Computed values

[r²SCAN+U+rVV10] Rb3Mn2Cl7 (rubidium manganese chloride) (space group I4/mmm): one-dimensional rms displacement of Rb atoms at 0 K = 0.058 angstrom, one-dimensional rms displacement of Mn atoms at 0 K = 0.049 angstrom, one-dimensional rms displacement of Cl atoms at 0 K = 0.067 angstrom
[r²SCAN+U] KNiAsO4 (space group R-3): one-dimensional rms displacement of K atoms at 0 K = 0.060 angstrom, one-dimensional rms displacement of Ni atoms at 0 K = 0.040 angstrom, one-dimensional rms displacement of As atoms at 0 K = 0.035 angstrom, one-dimensional rms displacement of O atoms at 0 K = 0.058 angstrom
[r²SCAN+U] clinopyroxene SrMnGe2O6: one-dimensional rms displacement of Sr atoms at 0 K = 0.041 angstrom, one-dimensional rms displacement of Mn atoms at 0 K = 0.043 angstrom, one-dimensional rms displacement of Ge atoms at 0 K = 0.036 angstrom, one-dimensional rms displacement of O atoms at 0 K = 0.058 angstrom
[r²SCAN+rVV10] beta-ZrNI: one-dimensional rms displacement of Zr atoms at 0 K = 0.033 angstrom, one-dimensional rms displacement of N atoms at 0 K = 0.052 angstrom, one-dimensional rms displacement of I atoms at 0 K = 0.037 angstrom